| compound | space group | theory | result |
|---|---|---|---|
| TaNb₃CN₃ | P3m1 | DFT-HSE06 | volume of the unit cell 104.8 Å³; number of atoms in the cell 8 |
| Cu2GaAlO4 | Pnnm | MACE-MPA-0+D3(BJ) (machine-learned potential) | volume of the unit cell 169.9 Å³; number of formula units Z 2 |
| YZrPtPd | F4̄3m | vdW-DF2 | volume of the unit cell (16 atoms) 344.8 Å³; volume per atom 21.55 Å³ |
| LiTaO3 | Pnna | DFT-r2SCAN | volume of the unit cell (Z = 4) 221.4 Å³ |
| PbFCl-type BaFBr | - | DFT (LDA) | volume of the unit cell (6 atoms) 141.7 Å³ |
| GaAl₂Sb₃ | Imm2 | DFT-r2SCAN | volume of the unit cell 352.0 Å³; number of atoms in the cell 12; volume per atom 29.33 Å³ |
| Hf₄PdGa | I422 | revTPSS | volume of the unit cell (12 atoms) 228.5 Å³; volume per atom 19.04 Å³ |
| Ga₂AlN₃ | P6₃mc | PET-OMAD-S (machine-learned potential) | volume of the unit cell 133.0 Å³; number of formula units Z 2; volume per atom 11.08 Å³ |